Computed values

Calculations on tetragonal Zr2MoN2 (No. 139) (spin-orbit: if heavy) with r2SCAN meta-GGA yield a r2SCAN electron-phonon resistivity at 300 K in the lowest-resistivity direction, including any SOC correction of 13.47 uOhm cm, a resistivity anisotropy ρ_max/ρ_min (r2SCAN, with any spin-orbit correction) of 20.76, a Ziman resistivity ρe-ph at T = 77 K (r²SCAN plus SOC correction, if any) of 1.88 uOhm cm, a temperature coefficient of the phonon-limited resistivity at 300 K (r2SCAN, with any spin-orbit correction) of 0.421 % per K, an electron Drude lifetime τD at T = 300 K from r2SCAN, with spin–orbit correction if any of 9.0 fs and a Drude plasma energy at the r2SCAN level, with any correction for the spin-orbit interaction of 5.24 eV.
With HSE06 hybrid DFT, we obtain for InGeTe2 (R-3m) (+3% biaxial strain in the (0001) plane) (remark: without LO-TO splitting) a top zone-centre optical mode of 141 1/cm.
With r2SCANh, we obtain for TlSb31O48 (P1) a calculated VBM–CBM gap of 2.0 eV.
With r2SCAN meta-GGA, we obtain for orthorhombic Pd3Cu2B (No. 65) an average net Bader charge per Pd atom of -0.19 e, an average net Bader charge per Cu atom of 0.15 e and an average net Bader charge per B atom of 0.27 e.
Calculations on K2MgSnO4 (Pc) with HSE06 hybrid DFT yield a calculated VBM–CBM gap of 4.4 eV.
With r2SCAN+rVV10 shifted to the HSE06 gap, we obtain for C14H14AgClN4O6 (C2/c) a RI (long-wavelength limit) of 1.77, an electronic part of the relative permittivity (εel) of 3.15, an optical constant n at 589 nm of 1.82, a static electronic birefringence of 0.250, a birefringence at 589 nm of 0.283 and an Abbe's number of 25.
Calculations on NbWB2 (Amm2) with PET-OMat-S (machine-learned potential) yield a V/N of 11 Å³ per atom.
Calculations on trigonal Ba3Ga2WO9 (No. 164) with vdW-DF3-opt1 (remark: doubtful) yield a CBM effective mass of 1.51 m₀.
Calculations on tetragonal Co5Cu4 (No. 139) with MS-B86bl yield an average DOS within approximately ±0.2 eV of the Fermi level of 0.572 states/eV per atom, a spin polarization around the Fermi energy of -52.79 % and a maximum spin magnetic moment on a single atom of 1.846 Bohr magnetons.
Calculations on Sr6RhPt (Amm2) with r2SCAN+rVV10 yield a reflectance at a wavelength of 450 nm of 46 %, a reflectance at a wavelength of 550 nm of 52 %, a reflectance at a wavelength of 633 nm of 54 % and a reflectance at a wavelength of 650 nm of 55 %.
With r2SCAN+rVV10 shifted to the HSE06 gap, we obtain for monoclinic NH4B11O16(OH)2 (No. 15) a RI (long-wavelength limit) of 1.52, an electronic part of the relative permittivity (εel) of 2.30, an optical constant n at 589 nm of 1.53, a static electronic birefringence of 0.105, a birefringence at 589 nm of 0.108 and an Abbe's number of 81.
With r2SCAN meta-GGA, we obtain for RuIrO4 (I41md) a CIE L* of 57, an a* value of 21, a CIELAB yellow-blue coordinate b* of 13 and a chroma C* of 25.
Calculations on monoclinic BaCaSiO4 (No. 11) with r2SCAN meta-GGA yield a number of 5p electrons per barium atom in filled states of 5.9, a Ba 5p-band center vs. VBM (occupied states) of -10.47 eV, a number of 3p electrons per silicon atom in filled states of 0.9, a Si 3p-band center vs. VBM (occupied states) of -3.32 eV, a number of 2p electrons per oxygen atom in filled states of 5.3 and an O 2p-band center vs. VBM (occupied states) of -1.80 eV.
Calculations on orthorhombic SrCaPdPt (No. 38) with r2SCAN meta-GGA yield an average interband ε₂ between 800 and 2500 nm of 27.
Calculations on tetragonal SrCu2P4 (No. 139) with r2SCAN meta-GGA yield an average net Bader charge per Sr atom of 1.51 e, an average net Bader charge per Cu atom of 0.18 e and an average net Bader charge per P atom of -0.47 e.
With HSE06 hybrid DFT, we obtain for SrZrO3 (R-3c) a calculated VBM–CBM gap of 5.2 eV.
With r2SCAN meta-GGA, we obtain for Sr2PdGaN (P21/m) a V/N of 23 Å³ per atom.
Calculations on tetragonal Y2CuZnAs2O2 (No. 115) (T/K = 300) with r2SCAN meta-GGA yield a phonon frequency below which 50% of the heat is carried for a grain size of 100 nm of 101 1/cm and a phonon frequency below which 90% of the heat is carried for a grain size of 100 nm of 460 1/cm.
Calculations on Bi3O4Cl (C2/c) with r2SCAN meta-GGA yield an electron effective mass at 2° from the normal to the ab plane of 0.30 m₀, a b-axis electron effective mass of 0.37 m₀ and an electron mass 2° off the a-axis of 0.52 m₀.
With r2SCAN meta-GGA, we obtain for trigonal Y2ScAs3 (No. 164) an unscreened Drude plasma energy of 2.07 eV, a ħω of the lowest plasmon of 16.47 eV, an opaque-surface solar absorptance α_sol of 61 %, a luminous transmittance of a 10 nm thick film of 36 %, a spectral extent of optical hyperbolicity of 0.00 eV and an average interband ε₂ between 800 and 2500 nm of 6.5.
Calculations on orthorhombic Fr2MnPo2 (No. 72) with r2SCAN+rVV10 yield a CBM effective mass of 0.22 m₀.
With r2SCAN meta-GGA, we obtain for CaLaAl3O7 (Cmm2) an E(VB) − E(VB−1) of 0.00 eV.
Calculations on orthorhombic Nb2PS10 (021) (No. 18) (outermost layer P, subsurface S, S and 8 S, from the bulk band edges) with r2SCAN+rVV10 yield a surface EA of 3.9 eV.
With r2SCAN + spin-orbit coupling, we obtain for monoclinic InSbS4 (No. 10) (remark: The undoped crystal's own electrons and holes change the coefficient by 10 μV/K or more up to 10¹⁸ per cm³ at 600 K and up to 10¹⁹ at 900 K, and the second set's often at heavier doping and lower temperature too. Those values, of which some even have their sign reversed, hang on the gap, and on giving electrons and holes the same relaxation time. r2SCAN usually makes a gap too narrow. HSE06 gives these bands a gap of 1.13 eV) a Seebeck coefficient S (undoped, DOS scattering, 300 K) of -436 μV/K, a Seebeck coefficient S (undoped, DOS scattering, 600 K) of -337 μV/K and a Seebeck coefficient S (undoped, DOS scattering, 900 K) of -296 μV/K.
Calculations on HfGeF8 (P6222) with r2SCAN+rVV10 yield a V/N of 14 Å³ per atom.
Calculations on tetragonal Co3IrAl4 (No. 123) with r2SCAN meta-GGA yield a V/N of 12 Å³ per atom.
Calculations on tetragonal IrAsO4 (No. 109) with HSE06 hybrid DFT yield a calculated Eg^dir of 0.61 eV, a calculated band gap with SOC of 0.46 eV and a calculated minimum direct band gap with spin-orbit coupling of 0.62 eV.
With r2SCAN+rVV10 shifted to the HSE06 gap, we obtain for orthorhombic PbTe2 (No. 58) a RI at 589 nm (along a) of 4.08, a real part of the refractive index for E ∥ b at 589 nm of 3.05 and a refractive index along the c axis at 589 nm of 3.93.
With r2SCAN+U, we obtain for rhombohedral BaNi2(PO4)2 (No. 148) an average on-site plus induced spin moment μs per Ni of 2 Bohr magnetons.
With r2SCAN meta-GGA, we obtain for tetragonal Sr2PtTiO6 (No. 87) an E(VB) − E(VB−1) of 0.00 eV.
Calculations on Sc2B3N5 (I-4m2) with RPA@r2SCAN yield a formation energy per atom of -0.9 eV per atom.
Calculations on monoclinic C13H8F2O (No. 15) with r2SCAN+rVV10 yield a Bader volume averaged over C sites of 10.2 Å³, a Bader volume averaged over H sites of 5.7 Å³, a Bader volume averaged over O sites of 17.3 Å³ and a Bader volume averaged over F sites of 17.0 Å³.